Computed values

crystal; space group; system; functional; workfunction [eV]
(0001) Y4AlN3 surface; No. 194; outermost layer Al, subsurface Y; r2SCAN; 4.44